| Formula | Space group | Method | Result |
|---|---|---|---|
| tetragonal Ag2Mg4Y | P4_2/mnm | r²SCAN | imaginary part of the interband dielectric function at 3 eV 7.0; imaginary part of the interband dielectric function at 5 eV 2.9 |
| rhombohedral Ni8Y3Zr | R3m | r²SCAN | imaginary part of the interband dielectric function at 3 eV 15; imaginary part of the interband dielectric function at 5 eV 7.8 |
| tetragonal In3Pd2Rh | P4/mmm | r²SCAN | imaginary part of the interband dielectric function at 0.5 eV 59; imaginary part of the interband dielectric function at 0.75 eV 39; imaginary part of the interband dielectric function at 1 eV 18; imaginary part of the interband dielectric function at 1.25 eV 8.9; imaginary part of the interband dielectric function at 1.5 eV 6.7; imaginary part of the interband dielectric function at 2 eV 7.3 |
| tetragonal Ca2Ge3Pt4Si | P-4m2 | r²SCAN | imaginary part of the interband dielectric function at 0.5 eV 54; imaginary part of the interband dielectric function at 0.75 eV 58; imaginary part of the interband dielectric function at 1 eV 36; imaginary part of the interband dielectric function at 1.25 eV 28; imaginary part of the interband dielectric function at 1.5 eV 24; imaginary part of the interband dielectric function at 2 eV 12 |